DFT results

r²SCAN run on Na₃NiMn₃S₈ (space group R3̄m, #166) finished: E above hull = 60 meV/atom, cohesive energy = 3.69 eV/atom, DOS at EF = 0.38 per eV per atom, band value of the electronic specific heat coefficient = 13.3 mJ/(mol K²), crystal density = 3.25 g/cm^3
r²SCAN run on FePt₅ (space group P4/mmm, #123) finished: E above hull = 78 meV/atom, cohesive energy = 5.66 eV/atom, DOS at EF = 1.10 per eV per atom, band value of the electronic specific heat coefficient = 15.48 mJ/(mol K²), crystal density = 19.2 g/cm^3, ΔHf (incl. SOC) = -0.137 eV/atom
r²SCAN run on Hf₂Ni₂Ag (space group P4/mbm, #127) finished: E above hull = 30 meV/atom, cohesive energy = 5.35 eV/atom, DOS at EF = 0.62 per eV per atom, band value of the electronic specific heat coefficient = 7.30 mJ/(mol K²), crystal density = 12.05 g/cm^3, ΔHf (incl. SOC) = -0.377 eV/atom
r2SCAN+rVV10 run on amorphous Si₁₀Se₉₀ (remark: a learned potential made the glass) finished: vibrational entropy (300 K) = 5.05 k_B per atom, phonon zero-point energy = 28.8 meV/atom